Computed values

lithium thorium copper arsenide LiThCuAs₂ [P3m1] / DFT (r2SCAN) / magnetic moment 0.00 μB/formula unit
Gd₂B₃C₂ [Cmmm] / PBEsol+SOC (remark: other calculations of this phase find no net moment) / magnetic moment 14.04 μB/formula unit
thulium nickel germanide Tm₃NiGe₄ [Cc] / DFT (PBE) (remark: 4f moments left out) / magnetic moment 0.00 μB/formula unit
potassium sodium titanium fluoride KNaTiF₆ [P6₃mc] / DFT (r2SCAN) / magnetic moment 0.00 μB/formula unit
yttrium technetium hydride Y₂TcH₆ [Fm3̄m] / DFT (r2SCAN) (remark: the magnetic order is undecided) / magnetic moment 0.52 μB/formula unit
CuInGeSe₄ [I4̄] / r2SCAN+rVV10 / magnetic moment 0.00 μB/formula unit
A15 Nb₃Al / revPBE / magnetic moment 0.00 μB/formula unit
TlPF₆ [R3̄m] / r2SCAN0 / magnetic moment 0.00 μB/formula unit
orthorhombic TmGaO₃ / DFT (r2SCAN) (remark: 4f moments left out) / magnetic moment 0.00 μB/formula unit
MgDy [Pm-3m] / LDA (VWN) (remark: other calculations of this phase find no net moment) / magnetic moment 4.77 μB/formula unit
niobium vanadium carbide Nb₂VC [P6₃/mmc] / optB86b-vdW (remark: another spin order may be lower) / magnetic moment 1.67 μB/formula unit
half-Heusler GdPtBi / r2SCAN+rVV10 / magnetic moment 0.00 μB/formula unit